{"formula": "tetragonal In₃AgP₂Te₂", "sg": "P-4m2, #115", "case": "F_Te defect", "xc": "HSE06", "(1+/0) defect level above the top of the valence band [eV]": 0.72, "(1+/0) defect level below the bottom of the conduction band [eV]": 0.00}